Computed values

* Ga₂CuSe₄ [No. 121]: r²SCAN (remark: metallic, and in good metals electrons carry most of the heat) Pugh ratio (K/G) 2.13, longitudinal sound velocity vL 3.69 km/s, shear wave velocity 1.98 km/s, Debye sound velocity vD 2.21 km/s, Debye characteristic temperature 231 K, minimum lattice thermal conductivity κ_min 0.52 W/m·K
* AlCo₁₀B₃ [No. 225]: r²SCAN (remark: metallic, and in good metals electrons carry most of the heat) Pugh ratio (K/G) 2.71, longitudinal sound velocity vL 6.54 km/s, shear wave velocity 3.25 km/s, Debye sound velocity vD 3.65 km/s, Debye characteristic temperature 507 K, minimum lattice thermal conductivity κ_min 1.6 W/m·K